First-principles data

Zr2Rh/InGaAs2(110) interface by DFT (r2SCAN) => interface energy -0.39 J/m²